| formula | space group | theory | optical reflectivity R at 450 nm [%] | optical reflectivity R at 550 nm [%] | optical reflectivity R at 633 nm [%] | optical reflectivity R at 650 nm [%] |
|---|---|---|---|---|---|---|
| VW2Ru9 | P4/mmm | r2SCAN | 66 | 69 | 66 | 67 |
| BiRuMg | I4/mmm | r2SCAN | 45 | 49 | 50 | 49 |
| BiPd12Ca3 | P4/mmm | r2SCAN | 52 | 55 | 57 | 57 |
| NiTaP2 | Pnma | r2SCAN | 45 | 48 | 50 | 50 |